Ti3Ta3Sb2 (space group R32) by r2SCAN → field gradient Vzz (Ti) -2.92 ×10²¹ V/m², field gradient's asymmetry (Ti) 0.01, quadrupole coupling size (Ti) 17.4 MHz, highest NQR line (Ti) 3.73 MHz, field gradient Vzz (Ta) 5.80 ×10²¹ V/m², field gradient's asymmetry (Ta) 0.30
intermetallic ScTiIn2 (space group P4/mmm) by r2SCAN → field gradient Vzz (Sc) 1.07 ×10²¹ V/m², field gradient's asymmetry (Sc) 0.00, quadrupole coupling size (Sc) 5.70 MHz, highest NQR line (Sc) 1.22 MHz, field gradient Vzz (Ti) -0.05 ×10²¹ V/m², field gradient's asymmetry (Ti) 0.00
rhodium copper germanide RhCuGe2 (space group Pmc21) by r2SCAN → field gradient Vzz (Rh) 1.79 ×10²¹ V/m², field gradient's asymmetry (Rh) 0.94, field gradient Vzz (Cu) -1.75 ×10²¹ V/m², field gradient's asymmetry (Cu) 0.20, quadrupole coupling size (Cu) 9.33 MHz, highest NQR line (Cu) 4.70 MHz
Ba1 C2 Ce1 F1 O6 (space group R-3m) by r2SCAN+U → field gradient Vzz (F) 0.89 ×10²¹ V/m², field gradient's asymmetry (F) 0.00
tantalum oxide Ta2O5 (space group Pbam) by r2SCAN → field gradient Vzz (Ta) 28.7 ×10²¹ V/m², field gradient's asymmetry (Ta) 0.10, quadrupole coupling size (Ta) 2202 MHz, highest NQR line (Ta) 471 MHz
Yb3Co2H12 (space group P-3m1) by r2SCAN → field gradient Vzz (Co) 0.71 ×10²¹ V/m², field gradient's asymmetry (Co) 0.00, quadrupole coupling size (Co) 7.22 MHz, highest NQR line (Co) 1.55 MHz
Na3Sn2ClF6 (space group R-3c) by r2SCAN → field gradient Vzz (F) 7.26 ×10²¹ V/m², field gradient's asymmetry (F) 0.15
intermetallic Au5Ga (space group Cmmm) by r2SCAN → field gradient Vzz (Ga) -1.10 ×10²¹ V/m², field gradient's asymmetry (Ga) 0.99, quadrupole coupling size (Ga) 4.53 MHz, highest NQR line (Ga) 2.61 MHz
Ag2 As2 Hf1 O6 (space group C2/m) by r2SCAN → field gradient Vzz (Ag) 14.3 ×10²¹ V/m², field gradient's asymmetry (Ag) 0.95, field gradient Vzz (Hf) -17.5 ×10²¹ V/m², field gradient's asymmetry (Hf) 0.27, quadrupole coupling size (Hf) 1425 MHz, highest NQR line (Hf) 303 MHz
Gd4ZrO4Se4 (space group C2/m) by r2SCAN → field gradient Vzz (Zr) -18.7 ×10²¹ V/m², field gradient's asymmetry (Zr) 0.10, quadrupole coupling size (Zr) 79.5 MHz, highest NQR line (Zr) 23.8 MHz
calcium europium platinum silicide Ca3EuPt2Si6 (space group P6/mmm) by r2SCAN → field gradient Vzz (Ca) 1.55 ×10²¹ V/m², field gradient's asymmetry (Ca) 0.43, quadrupole coupling size (Ca) 1.52 MHz, highest NQR line (Ca) 0.321 MHz, field gradient's asymmetry (Eu) 0.00
Cu1 Rb1 S1 Se2 Ti1 (space group Cmcm) by r2SCAN → field gradient Vzz (Rb) 5.05 ×10²¹ V/m², field gradient's asymmetry (Rb) 0.40, quadrupole coupling size (Rb) 16.3 MHz, highest NQR line (Rb) 8.36 MHz, field gradient Vzz (Cu) -1.96 ×10²¹ V/m², field gradient's asymmetry (Cu) 0.68
calcium rhodium fluoride Ca2RhF8 (space group C2/m) by r2SCAN → field gradient Vzz (Ca) 2.41 ×10²¹ V/m², field gradient's asymmetry (Ca) 0.41, quadrupole coupling size (Ca) 2.38 MHz, highest NQR line (Ca) 0.500 MHz, field gradient Vzz (Rh) -21.3 ×10²¹ V/m², field gradient's asymmetry (Rh) 0.51
potassium silver scandium telluride KAgScTe3 (space group P21/m) by r2SCAN+rVV10 → field gradient Vzz (Sc) -1.67 ×10²¹ V/m², field gradient's asymmetry (Sc) 0.73, quadrupole coupling size (Sc) 8.87 MHz, highest NQR line (Sc) 1.80 MHz
In1 S1 Te1 Y1 (space group R3m) by r2SCAN+rVV10 → field gradient Vzz (Te) 6.41 ×10²¹ V/m², field gradient's asymmetry (Te) 0.00, field gradient Vzz (S) -0.022 ×10²¹ V/m², field gradient's asymmetry (S) 0.00, quadrupole coupling size (S) 0.036 MHz, highest NQR line (S) 0.018 MHz
intermetallic Ca3MgSn2 (space group Ibam) by r2SCAN → field gradient Vzz (Mg) 0.34 ×10²¹ V/m², field gradient's asymmetry (Mg) 0.10, quadrupole coupling size (Mg) 1.62 MHz, highest NQR line (Mg) 0.486 MHz, field gradient Vzz (Sn) 11.9 ×10²¹ V/m², field gradient's asymmetry (Sn) 0.85
NaSr3Be3(BO3)3F4 (space group R3m) by r2SCAN → field gradient Vzz (B) 2.77 ×10²¹ V/m², field gradient's asymmetry (B) 0.01, quadrupole coupling size (B) 2.71 MHz, highest NQR line (B) 1.36 MHz
strontium manganese gallium germanide SrMnGa2Ge (space group P4/mmm) by r2SCAN → field gradient Vzz (Sr) 0.19 ×10²¹ V/m², field gradient's asymmetry (Sr) 0.00, quadrupole coupling size (Sr) 1.41 MHz, highest NQR line (Sr) 0.235 MHz, field gradient Vzz (Mn) 1.17 ×10²¹ V/m², field gradient's asymmetry (Mn) 0.00
cadmium hafnium chloride CdHfCl6 (space group P-31c) by r2SCAN+rVV10 → field gradient Vzz (Cl) -6.77 ×10²¹ V/m², field gradient's asymmetry (Cl) 0.46, quadrupole coupling size (Cl) 13.4 MHz, highest NQR line (Cl) 6.92 MHz
barium calcium neptunium sulfide Ba2CaNpS6 (space group P21/c) by r2SCAN+rVV10 → field gradient Vzz (Ba) -4.27 ×10²¹ V/m², field gradient's asymmetry (Ba) 0.44, quadrupole coupling size (Ba) 24.4 MHz, highest NQR line (Ba) 12.6 MHz, field gradient Vzz (Ca) 0.44 ×10²¹ V/m², field gradient's asymmetry (Ca) 0.54
MAB phase Mn2AlB2 (space group Cmmm) by r2SCAN → field gradient Vzz (Mn) -2.38 ×10²¹ V/m², field gradient's asymmetry (Mn) 0.99, quadrupole coupling size (Mn) 19.0 MHz, highest NQR line (Mn) 5.03 MHz, field gradient Vzz (Al) -0.96 ×10²¹ V/m², field gradient's asymmetry (Al) 0.54
C17H10AgF5N4O2 (space group P-1) by r2SCAN+rVV10 → field gradient Vzz (Ag) 9.02 ×10²¹ V/m², field gradient's asymmetry (Ag) 0.35
intermetallic BaAg2InGa (space group Imm2) by r2SCAN → field gradient Vzz (Ba) -3.62 ×10²¹ V/m², field gradient's asymmetry (Ba) 0.29, quadrupole coupling size (Ba) 20.7 MHz, highest NQR line (Ba) 10.5 MHz, field gradient Vzz (In) 5.49 ×10²¹ V/m², field gradient's asymmetry (In) 0.47
ScFe3B2 (space group P6/mmm) by r2SCAN → field gradient Vzz (Sc) -0.42 ×10²¹ V/m², field gradient's asymmetry (Sc) 0.00, quadrupole coupling size (Sc) 2.24 MHz, highest NQR line (Sc) 0.481 MHz, field gradient Vzz (Fe) -6.00 ×10²¹ V/m², field gradient's asymmetry (Fe) 0.14